Simulation summary

r²SCAN predicts that orthorhombic CoNi2Si6 (Immm) has a unit cell volume of 228.7 Å³ and a number of atoms in the cell of 18. HSE06+D3 gives triclinic C52H46S4 (P-1) a unit cell volume of 1082 Å³ and a number of atoms in the cell of 102. GGA-PBEsol predicts that Be3HgZn3Se7 (R3m) has a unit cell volume (hexagonal axes, Z = 3) of 874.6 Å³. HSE gives monoclinic Tl4SnS4 (P2_1/c) a unit cell volume (36 atoms) of 1111 Å³. r²SCAN gives orthorhombic La2CuPS5 (Ima2) a unit cell volume (Z = 4) of 754.6 Å³. GGA-PBE predicts that monoclinic Na2CdSnS4 (C2) has a unit cell volume (16 atoms) of 443.2 Å³. r²SCAN gives tetragonal La2Pd4Sb3P (P-4m2) a unit cell volume of 218.3 Å³ and a number of formula units Z of 1. r²SCAN gives tetragonal ordered SrMg0.5Zn3.5 (P-4m2) a unit cell volume of 209.1 Å³, a number of atoms in the cell of 10 and a volume per atom of 20.91 Å³. r²SCAN gives Mg2NiCu (Fm-3m) a unit cell volume of 230.6 Å³, a number of formula units Z of 4 and a volume per atom of 14.41 Å³. RPBE gives cubic BeCo2Ge (Fm-3m) a unit cell volume (16 atoms) of 170.4 Å³. SevenNet-l3i5 (machine-learned potential) gives tetragonal Y2ZnIn (P4/mmm) a unit cell volume of 100.2 Å³ and a number of atoms in the cell of 4. GGA-PBEsol gives tetragonal TiMo5Ge2 (P-4m2) a unit cell volume of 118.3 Å³, a number of atoms in the cell of 8 and a volume per atom of 14.79 Å³. r2SCAN+rVV10 gives BaAu2Se2 (Fmmm) a unit cell volume (20 atoms) of 521.6 Å³. r2SCAN+D4 gives β-germanium(II) telluride a unit cell volume (8 atoms) of 209.9 Å³ and a volume per atom of 26.24 Å³. optPBE-vdW gives CoCuP (F-43m) a unit cell volume of 152.6 Å³ and a number of atoms in the cell of 12. GGA-PBEsol gives TaCu2Ga (Fm-3m) a unit cell volume of 218.9 Å³, a number of atoms in the cell of 16 and a volume per atom of 13.68 Å³. r²SCAN predicts that AgZnSn2As4 (I-4) has a unit cell volume of 417.0 Å³ and a number of atoms in the cell of 16. r²SCAN predicts that δ-TiH2 (Fm-3m) has a unit cell volume of 85.78 Å³ and a number of atoms in the cell of 12. r²SCAN predicts that SrPd4In6 (P-6m2) has a unit cell volume of 233.0 Å³, a number of atoms in the cell of 11 and a volume per atom of 21.18 Å³. B3LYP+SOC gives orthorhombic ordered Mg0.5Hg0.5Te0.25Se0.75 (Fmm2) a unit cell volume (32 atoms) of 978.8 Å³ and a volume per atom of 30.59 Å³. B3LYP gives orthorhombic dilithium metasilicate (Cmc2_1) a unit cell volume (Z = 4) of 239.0 Å³. r2SCAN+U gives monoclinic NaFe3TiO7 (C2) a unit cell volume of 315.8 Å³ and a number of atoms in the cell of 24. SevenNet-l3i5 (machine-learned potential) gives monoclinic gallium orthovanadate (P2/c) a unit cell volume (Z = 2) of 121.0 Å³. r²SCAN predicts that orthorhombic Sc3Pt2AuSiSb2 (Imm2) has a unit cell volume of 374.6 Å³, a number of formula units Z of 2 and a volume per atom of 20.81 Å³.